Crystal & Symmetry & Functional & Result \\
\hline
bixbyite indium(III) oxide & Ia$\bar{3}$, No. 206 & DFT-HSE06 & unit cell volume 1038 Å³; number of formula units Z 16 \\
TiRh$_{4}$Al$_{3}$ & P4/mmm, No. 123 & PET-OMat-S (machine-learned potential) & unit cell volume 111.4 Å³; number of formula units Z 1 \\
TaPd$_{6}$Ag & P4/mmm, No. 123 & DFT-r2SCAN & unit cell volume (8 atoms) 122.8 Å³; volume per atom 15.35 Å³ \\
NaLi$_{5}$Te$_{2}$F$_{2}$ & I4/mmm, No. 139 & DFT-r2SCAN & unit cell volume 313.5 Å³; number of atoms in the cell 20 \\
TlAuTe2 & C2/m & r2SCAN+rVV10 & unit cell volume 255.5 Å³; number of formula units Z 2 \\
Hg$_{2}$Zn$_{5}$O$_{7}$ & I$\bar{4}$m2, No. 119 & MACE-MPA-0+D3(BJ) (machine-learned potential) & unit cell volume 381.5 Å³; number of atoms in the cell 28; volume per atom 13.63 Å³ \\
Y$_{3}$MnPd$_{12}$ & P4/mmm, No. 123 & DFT-r2SCAN & unit cell volume 265.8 Å³; number of formula units Z 1 \\
W$_{3}$TaSe$_{4}$Te$_{4}$ & Pmm2, No. 25 & r2SCAN+rVV10 & unit cell volume 284.3 Å³; number of formula units Z 1 \\
LuNi & Pnma, No. 62 & DFT-r2SCAN & unit cell volume (8 atoms) 147.4 Å³ \\
Sc$_{2}$SbTe & P4/mmm, No. 123 & PET-OMAD-S (machine-learned potential) & unit cell volume 97.49 Å³; number of atoms in the cell 4 \\
LuBiO$_{4}$ & Cmmm, No. 65 & DFT-r2SCAN & unit cell volume (Z = 2) 166.6 Å³ \\
AuNi & Pm-3m & vdW-DF3-opt2 & unit cell volume (2 atoms) 27.67 Å³ \\